compound & space group & theory & result \\
\hline
rhombohedral Cs$_{4}$SSe & R$\bar{3}$m & PET-OMAD-S (machine-learned potential) & unit cell volume (hexagonal axes) 808.2 Å³; number of formula units Z 3 \\
tetragonal GaBSi$_{4}$As$_{2}$ & I$\bar{4}$ & PET-MAD-S 1.6 (machine-learned potential) & unit cell volume 300.0 Å³; number of formula units Z 2 \\
orthorhombic BaZnO$_{2}$ & Cmcm & DFT (r2SCAN) & unit cell volume 248.4 Å³; number of atoms in the cell 16 \\
hexagonal Lu$_{3}$Rh$_{2}$In$_{4}$ & P$\bar{6}$ & DFT-PBE & unit cell volume (Z = 1) 197.8 Å³ \\
monoclinic RuNi & P2/m & DFT (LDA) & unit cell volume (Z = 3) 70.07 Å³ \\
Ca2NiIr3 & R-3m & DFT (r2SCAN) & unit cell volume (hexagonal axes, 18 atoms) 306.4 Å³ \\
rhombohedral ordered PbSe$_{0.2}$Te$_{0.8}$ & R$\bar{3}$m & DFT (LDA) & unit cell volume (hexagonal axes, 30 atoms) 930.0 Å³ \\
monoclinic Sc$_{3}$CoSi$_{3}$ & C2/m & DFT (r2SCAN) & unit cell volume 465.4 Å³; number of formula units Z 4 \\
triclinic Na$_{2}$C$_{6}$O$_{4}$Br$_{2}$·4H$_{2}$O & P$\bar{1}$ & r²SCAN+rVV10 & unit cell volume 571.0 Å³; number of formula units Z 2 \\
monoclinic LiS$_{8}$ & Cm & DFT-PBEsol & unit cell volume 372.6 Å³; number of atoms in the cell 18 \\
La2Co3 & Cmce & PET-OMat-S (machine-learned potential) & unit cell volume 381.1 Å³; number of formula units Z 4 \\
Na2CdCl4 & Pbam & r²SCAN+rVV10 & unit cell volume 321.7 Å³; number of formula units Z 2 \\